crystal & symmetry & theory & result \\
\hline
trigonal lithium indium telluride & P-3m1 & GGA-PBEsol & unit cell volume 104.7 Å³; number of formula units Z 1; volume per atom 26.17 Å³ \\
tetragonal ordered Hf$_{0.5}$Zr$_{0.5}$S$_{2}$ & I-4m2 & r²SCAN & unit cell volume (12 atoms) 284.8 Å³ \\
cubic Ba$_{2}$CdCrO$_{6}$ & Fm-3m & r2SCAN+U & unit cell volume (40 atoms) 544.8 Å³ \\
monoclinic Ta$_{4}$Ni$_{3}$Te$_{16}$ & C2/m & r2SCAN+rVV10 & unit cell volume (46 atoms) 1220 Å³ \\
tetragonal AgNbWO$_{6}$ & P-42$_{1}$m & r²SCAN & unit cell volume 231.6 Å³; number of atoms in the cell 18; volume per atom 12.87 Å³ \\
rhombohedral NaBiSTe & R3m & DFT-LDA & unit cell volume (hexagonal axes) 321.9 Å³; number of atoms in the cell 12 \\
tetragonal Sr$_{2}$CaGeO & P4/mmm & HSE & unit cell volume 120.9 Å³; number of atoms in the cell 5; volume per atom 24.17 Å³ \\
trigonal aluminum nitride & P3m1 & r²SCAN & unit cell volume (Z = 2) 38.88 Å³ \\
rhombohedral CsK$_{3}$BeBi$_{2}$ & R3m & PET-OMat-S (machine-learned potential) & unit cell volume (hexagonal axes) 968.2 Å³; number of formula units Z 3 \\
spinel manganese chromite & - & r²SCAN & unit cell volume (56 atoms) 595.8 Å³; volume per atom 10.64 Å³ \\
orthorhombic ordered Cd$_{0.2}$Mg$_{0.8}$S$_{0.4}$Se$_{0.6}$ & Imm2 & r²SCAN & unit cell volume 505.2 Å³; number of atoms in the cell 20; volume per atom 25.26 Å³ \\
tetragonal Na$_{2}$Ac$_{2}$V$_{3}$O$_{10}$ & I4/mmm & r2SCAN+U & unit cell volume (34 atoms) 419.9 Å³ \\